First-principles data

- MgCu2-type Pt$_{2}$Sr: DFT (r2SCAN) hyperbolic bandwidth 0.00 eV, metric chroma (C*) 12, lightness L* 82, a* (redness/greenness) -3, yellowness (b*) 11, plasma energy (minimum over polarisation directions) 4.47 eV
- Cu5Zn4Ga (C2/m): DFT (r2SCAN) hyperbolic bandwidth 0.00 eV, metric chroma (C*) 11, lightness L* 76, a* (redness/greenness) 10, yellowness (b*) -3, plasma energy (minimum over polarisation directions) 8.86 eV
- AlCaSi$_{3}$ (P3m1): DFT (r2SCAN) hyperbolic bandwidth 0.36 eV, metric chroma (C*) 3, lightness L* 73, a* (redness/greenness) 2, yellowness (b*) -2, plasma energy (minimum over polarisation directions) 2.09 eV
- In$_{6}$BaSb$_{2}$ (P4/mmm): DFT (r2SCAN) hyperbolic bandwidth 0.00 eV, metric chroma (C*) 3, lightness L* 88, a* (redness/greenness) 2, yellowness (b*) 2, plasma energy (minimum over polarisation directions) 4.86 eV
- WTaTe$_{4}$ (Pmn2$_{1}$): DFT (r2SCAN) hyperbolic bandwidth 0.00 eV, metric chroma (C*) 3, lightness L* 67, a* (redness/greenness) 2, yellowness (b*) -2, plasma energy (minimum over polarisation directions) 1.25 eV
- Li2CuGe (Fm-3m): DFT (r2SCAN) hyperbolic bandwidth 0.00 eV, metric chroma (C*) 17, lightness L* 77, a* (redness/greenness) 10, yellowness (b*) -13, plasma energy (minimum over polarisation directions) 7.60 eV
- Al$_{2}$Zn$_{2}$Sr (I4/mmm): r2SCAN+rVV10 hyperbolic bandwidth 0.00 eV, metric chroma (C*) 2, lightness L* 80, a* (redness/greenness) -2, yellowness (b*) -1, plasma energy (minimum over polarisation directions) 5.64 eV
- Cd$_{5}$Ta$_{22}$C$_{22}$ (I4/mmm): DFT (r2SCAN) hyperbolic bandwidth 0.00 eV, metric chroma (C*) 16, lightness L* 87, a* (redness/greenness) -3, yellowness (b*) 16, plasma energy (minimum over polarisation directions) 2.57 eV